Simulation summary

## tetragonal WLi6N4 (#137)
r2SCAN with spin–orbit coupling results
SOC-induced valence-band spin splitting: 0.00 meV
coefficient α of the SOC-induced valence-band spin splitting: 0.00 eV Å
conduction-band spin splitting Δc: 0.00 meV
conduction-band spin-splitting coefficient α: 0.00 eV Å

## trigonal ordered CdTe0.2Se0.8 (#156)
r2SCAN with spin–orbit coupling results
SOC-induced valence-band spin splitting: 0.00 meV
conduction-band spin splitting Δc: 0.00 meV

## orthorhombic WBa3O5Br2 (#63)
r2SCAN with spin–orbit coupling results
SOC-induced valence-band spin splitting: 0.00 meV
coefficient α of the SOC-induced valence-band spin splitting: 0.00 eV Å
conduction-band spin splitting Δc: 0.00 meV
conduction-band spin-splitting coefficient α: 0.00 eV Å

## SrPb3S4 (Cmmm)
r2SCAN with spin–orbit coupling results
SOC-induced valence-band spin splitting: 0.00 meV
coefficient α of the SOC-induced valence-band spin splitting: 0.00 eV Å
conduction-band spin splitting Δc: 0.00 meV
conduction-band spin-splitting coefficient α: 0.00 eV Å

## monoclinic C10H13N5OS (#5)
r2SCAN with spin–orbit coupling results
SOC-induced valence-band spin splitting: 0.00 meV
conduction-band spin splitting Δc: 0.00 meV

## triclinic GeTeSe (#1)
r2SCAN with spin–orbit coupling results
SOC-induced valence-band spin splitting: 180 meV
coefficient α of the SOC-induced valence-band spin splitting: 0.83 eV Å
conduction-band spin splitting Δc: 130 meV

## rhombohedral Ag3LaSe3 (#148)
r2SCAN with spin–orbit coupling results
SOC-induced valence-band spin splitting: 0.00 meV
coefficient α of the SOC-induced valence-band spin splitting: 0.00 eV Å
conduction-band spin splitting Δc: 0.00 meV
conduction-band spin-splitting coefficient α: 0.00 eV Å

## ZnV2O2F8 (P-1)
r2SCAN with spin–orbit coupling results
SOC-induced valence-band spin splitting: 0.00 meV
coefficient α of the SOC-induced valence-band spin splitting: 0.00 eV Å
conduction-band spin splitting Δc: 0.00 meV
conduction-band spin-splitting coefficient α: 0.00 eV Å

## Rb2BiF7 (C2/c)
r2SCAN with spin–orbit coupling results
SOC-induced valence-band spin splitting: 0.00 meV
coefficient α of the SOC-induced valence-band spin splitting: 0.00 eV Å
conduction-band spin splitting Δc: 0.00 meV
conduction-band spin-splitting coefficient α: 0.00 eV Å

## triclinic C10H13NOS (#2)
r2SCAN with spin–orbit coupling results
SOC-induced valence-band spin splitting: 0.00 meV
coefficient α of the SOC-induced valence-band spin splitting: 0.00 eV Å
conduction-band spin splitting Δc: 0.00 meV
conduction-band spin-splitting coefficient α: 0.00 eV Å

## trigonal PbKSbBr6 (#163)
r2SCAN with spin–orbit coupling results
SOC-induced valence-band spin splitting: 0.00 meV
coefficient α of the SOC-induced valence-band spin splitting: 0.00 eV Å
conduction-band spin splitting Δc: 0.00 meV
conduction-band spin-splitting coefficient α: 0.00 eV Å

## Cu2ZnSiSe3S (Cm)
r2SCAN with spin–orbit coupling results
SOC-induced valence-band spin splitting: 1 meV
coefficient α of the SOC-induced valence-band spin splitting: 0.08 eV Å
conduction-band spin splitting Δc: 2 meV
conduction-band spin-splitting coefficient α: 0.19 eV Å

## LaCu3Co4O12 (Im-3)
r2SCAN with spin–orbit coupling results
SOC-induced valence-band spin splitting: 0.00 meV
coefficient α of the SOC-induced valence-band spin splitting: 0.00 eV Å
conduction-band split-off energy: 0.031 eV
conduction-band spin splitting Δc: 0.00 meV
conduction-band spin-splitting coefficient α: 0.00 eV Å

## trigonal CdBiCsCl6 (#149)
r2SCAN with spin–orbit coupling results
SOC-induced valence-band spin splitting: 11 meV
conduction-band spin splitting Δc: 240 meV

## rhombohedral AlTl2CsF6 (#166)
r2SCAN with spin–orbit coupling results
SOC-induced valence-band spin splitting: 0.00 meV
coefficient α of the SOC-induced valence-band spin splitting: 0.00 eV Å
conduction-band spin splitting Δc: 0.00 meV
conduction-band spin-splitting coefficient α: 0.00 eV Å

## monoclinic C5H3NOS (#14)
r2SCAN with spin–orbit coupling results
SOC-induced valence-band spin splitting: 0.00 meV
coefficient α of the SOC-induced valence-band spin splitting: 0.00 eV Å
conduction-band spin splitting Δc: 0.00 meV
conduction-band spin-splitting coefficient α: 0.00 eV Å